DFT results

We ran r²SCAN on BNi6P2 in #189 and found that its ω_p (E ∥ a) is 4.1 eV and its ω_p (E ∥ c) is 3.2 eV.
When P2Sc3Te in #194 is calculated with PBEsol + spin-orbit coupling, the plasma energy ħω_p is 3.1 eV, the Fermi-surface rms of the electron group velocity is 0.53 ×10⁶ m/s, the DOS at E_F summed over both spin channels is 0.27 per eV per atom, the λ is 0.13, the transport electron-phonon coupling constant is 0.16 and the phonon energy at which the cumulative transport electron-phonon coupling reaches half its total is 26 meV.